First-principles data

In2Ca3O6 (Pmc2_1, #26) by r²SCAN shifted to the HSE06 gap -> direct-transition absorption onset at α = 1 × 10⁴ cm⁻¹ 4.10 eV, theoretical excess of the optical onset over the energy gap 0.30 eV, direct-transition absorption onset at α = 10 × 10⁴ cm⁻¹ 5.18 eV, direct-transition absorption coefficient α(589 nm) 0.00 per μm, theoretical maximum power conversion efficiency of a 0.5 μm thick solar cell from direct absorption 0.0 %
MnH2P4O12 (P2_1/c, #14) by r²SCAN+U shifted to the HSE06 gap -> direct-transition absorption onset at α = 1 × 10⁴ cm⁻¹ 6.78 eV, theoretical excess of the optical onset over the energy gap 0.99 eV, direct-transition absorption onset at α = 10 × 10⁴ cm⁻¹ 8.70 eV, direct-transition absorption coefficient α(589 nm) 0.00 per μm, theoretical maximum power conversion efficiency of a 0.5 μm thick solar cell from direct absorption 0.0 %
Rb2NaTlCl6 (P21/c) by r²SCAN+rVV10 shifted to the HSE06 gap -> direct-transition absorption onset at α = 1 × 10⁴ cm⁻¹ 3.68 eV, theoretical excess of the optical onset over the energy gap 0.20 eV, direct-transition absorption onset at α = 10 × 10⁴ cm⁻¹ 3.98 eV, direct-transition absorption coefficient α(589 nm) 0.00 per μm, theoretical maximum power conversion efficiency of a 0.5 μm thick solar cell from direct absorption 0.6 %
HfLaSbO6 (P-31c, #163) by r²SCAN shifted to the HSE06 gap -> direct-transition absorption onset at α = 1 × 10⁴ cm⁻¹ 5.87 eV, theoretical excess of the optical onset over the energy gap 0.42 eV, direct-transition absorption onset at α = 10 × 10⁴ cm⁻¹ 6.16 eV, direct-transition absorption coefficient α(589 nm) 0.00 per μm, theoretical maximum power conversion efficiency of a 0.5 μm thick solar cell from direct absorption 0.0 %
Cu3O2Cl2 (P-1, #2) by r²SCAN+rVV10 shifted to the HSE06 gap -> direct-transition absorption onset at α = 1 × 10⁴ cm⁻¹ 2.91 eV, theoretical excess of the optical onset over the energy gap 0.26 eV, direct-transition absorption onset at α = 10 × 10⁴ cm⁻¹ 3.21 eV, direct-transition absorption coefficient α(589 nm) 0.00 per μm, theoretical maximum power conversion efficiency of a 0.5 μm thick solar cell from direct absorption 5.2 %
trolleite (Al4P3O15H3) by r²SCAN shifted to the HSE06 gap -> direct-transition absorption onset at α = 1 × 10⁴ cm⁻¹ 8.72 eV, theoretical excess of the optical onset over the energy gap 0.96 eV, direct-transition absorption onset at α = 10 × 10⁴ cm⁻¹ 9.53 eV, direct-transition absorption coefficient α(589 nm) 0.00 per μm, theoretical maximum power conversion efficiency of a 0.5 μm thick solar cell from direct absorption 0.0 %
Co2YLaO6 (Pmc2_1, #26) by r²SCAN+U shifted to the HSE06 gap -> direct-transition absorption onset at α = 1 × 10⁴ cm⁻¹ 3.05 eV, theoretical excess of the optical onset over the energy gap 0.06 eV, direct-transition absorption onset at α = 10 × 10⁴ cm⁻¹ 3.23 eV, direct-transition absorption coefficient α(589 nm) 0.00 per μm, theoretical maximum power conversion efficiency of a 0.5 μm thick solar cell from direct absorption 4.1 %
RhNiCsBr6 (P312, #149) by r²SCAN+U+rVV10 shifted to the HSE06 gap -> direct-transition absorption onset at α = 1 × 10⁴ cm⁻¹ 3.13 eV, theoretical excess of the optical onset over the energy gap 0.05 eV, direct-transition absorption onset at α = 10 × 10⁴ cm⁻¹ 3.18 eV, direct-transition absorption coefficient α(589 nm) 0.00 per μm, theoretical maximum power conversion efficiency of a 0.5 μm thick solar cell from direct absorption 3.2 %